formula, theory, remark, result
film of Nb3Ge(110) on HgCdTe2(112) [zincblende (110)], r2SCAN+rVV10, this method failed a lab check: work of separation, work of separation 2.56 J/m²
film of hexagonal CdS(10-10) on La2O2S(0001), r2SCAN+rVV10, -, work of separation 0.894 J/m²; shortest distance across 2.25 Å; interface dipole 1.63 eV
film of TaSi2(0001) on ZnSnF6(01-12), r2SCAN+rVV10, this method failed a lab check: work of separation, work of separation 1.19 J/m²
film of LaTe(100) on SrAgP(10-12), r2SCAN+rVV10, this method failed a lab check: work of separation, work of separation 0.97 J/m²
I4/mmm K2HgO2(001) on C2/c SrAl4O7(110), r2SCAN+rVV10, -, work of separation 1.22 J/m²; shortest distance across 1.76 Å; interface dipole -2.57 eV
film of BaGeO3(001) on Ar(100), r2SCAN+rVV10, -, work of separation 0.12 J/m²; shortest distance across 3.38 Å; interface dipole 0.13 eV
film of RuSe2(100) on ZnIn2Te4(100), r2SCAN+rVV10, -, work of separation 0.747 J/m²; shortest distance across 2.54 Å; interface dipole -0.300 eV
film of BiOI(001) on ZrSiO4(110), r2SCAN+rVV10, -, work of separation 0.194 J/m²; shortest distance across 3.28 Å; interface dipole 0.0221 eV